Computed values

| formula | symmetry | method | remark | result |
|---|---|---|---|---|
| Ge1 Si2 | I-4m2, No. 119 | DFT-LDA | doubtful: it relaxed to a cell whose proportions differ from the given one's by over 8% | cell volume (Z = 4) 245.9 Å³ |
| Cu2 S3 Si1 | C2, No. 5 | r²SCAN | - | cell volume (Z = 6) 626.8 Å³ |